Calculated properties

Crystal, Symmetry, Method, Result
tetragonal SnGe, "I-4m2, tetragonal", GFN1-xTB (tight binding), cell volume V (4 atoms) 80.03 Å³
tetragonal Hf2ZrAuN, "P4/mmm, tetragonal", MS-PBEl, cell volume V 84.86 Å³; number of atoms in the cell 5
rhombohedral Sb, -, HSE, "cell volume V (hexagonal axes, 6 atoms) 186.9 Å³"
orthorhombic BaGe, "Cmcm, orthorhombic", PET-OMat-S (machine-learned potential), cell volume V 273.0 Å³; number of formula units Z 4